Simulation summary

AlF₆NaTl₂ in R3̄m
functional: r2SCAN
effective mass of electrons: 1.20 m₀

Ti2Ir2BiAs in Pm, P on As's site, site 1a at 0.99 0 0.51, in the growth that favours it most
functional: r2SCAN with HSE06 band edges
E_f(q = 0, EF = E_VBM): 0.46 eV

Cl₃Co in C2/m
functional: r2SCAN+rVV10
volume: 19.8 Å3/atom

AlCu₆Mg in P6̄m2
functional: WC
electronic DOS in a window of about ±0.4 eV centered on the Fermi energy: 0.292 states/eV per atom

Cl₄K₂Mg in I4/mmm, conduction electrons
functional: r2SCAN+SOC
Seebeck coefficient S at T = 600 K and doping concentration 1e+18 cm⁻³: -473 μV/K
Seebeck coefficient S at T = 600 K and doping concentration 1e+19 cm⁻³: -278 μV/K
Seebeck coefficient S at T = 600 K and doping concentration 1e+20 cm⁻³: -110 μV/K

AgZr₈ in I4/mmm
functional: r2SCAN
per-atom electron population of the occupied Zr(4d) states: 3.1
Zr 4d-band center vs. EF (occupied states): -1.32 eV
per-atom electron population of the occupied Ag(4d) states: 9.7
Ag 4d-band center vs. EF (occupied states): -5.27 eV

BeFH in I2₁2₁2₁
functional: r2SCAN0
calculated band-gap energy: 8.90 eV

AsN₂Pa₂ in P3̄m1
functional: r2SCAN
per-atom electron population of the occupied Pa(6d) states: 2.1
Pa 6d-band center vs. EF (occupied states): -4.20 eV
per-atom electron population of the occupied Pa(5f) states: 1.6
Pa 5f-band center vs. EF (occupied states): -2.36 eV
per-atom electron population of the occupied As(4s) states: 1.4
As 4s-band center vs. EF (occupied states): -10.70 eV

Hf₃NiPt₂Zn₃ in P6̄2m
functional: r2SCAN
bulk modulus B: 163 GPa

CeHRh in Cmc2₁
functional: r2SCAN
magnetization: 0.18 T

Al₄Ni₂Sc₅ in Pbam
functional: r2SCAN
average Bader volume of Sc: 11.8 Å^3
average Bader volume of Ni: 21.4 Å^3
average Bader volume of Al: 23.4 Å^3

NaGdOSe in I-4m2, 155Gd Mössbauer spectrum
functional: r2SCAN
δ(Gd) relative to the SmPd₃ source: 0.49 mm/s
nuclear quadrupole coupling constant of gadolinium: -7.16 mm/s
EFG Vzz (Gd): -16.3 ×10²¹ V/m²
(Vxx − Vyy)/Vzz at the Gd site: 0.31

Mo₅Nb₂W in I4/mmm
functional: r2SCAN
volume: 16.2 Å3/atom

MnRb₆Se₄ in P6₃mc
functional: r2SCAN+rVV10
per-atom electron population of the occupied Rb(4p) states: 6.0
band center ε_4p − E_VBM of occupied Rb states: -11.19 eV
per-atom electron population of the occupied Mn(3d) states: 5.4
band center ε_3d − E_VBM of occupied Mn states: -2.27 eV
per-atom electron population of the occupied Se(4p) states: 5.3
band center ε_4p − E_VBM of occupied Se states: -1.20 eV

Ba₄In₂O₇ in Cmcm
functional: r2SCAN+rVV10
D_calc: 6.10 g cm⁻³

R-3m Pt3Te4(0001) on I4/mmm ZrH2(112)
functional: r2SCAN+rVV10
ideal work of separation (W_sep): 1.49 J m⁻²
shortest interatomic distance across the interface: 2.88 Å
ΔΦ (film relative to the substrate): 1.56 eV